Computed values

orthorhombic ThMn₃Al₂(110) in Cmmm; r2SCAN (remark: on the Mn side of (110), next to Al and Mn); r2SCAN activation energy for dissociation of adsorbed N₂: 0.83 eV; r²SCAN barrier height E_b for dissociative chemisorption of gaseous N₂: 0.33 eV; E_TS(N₂ dissociation, r²SCAN): 0.334 eV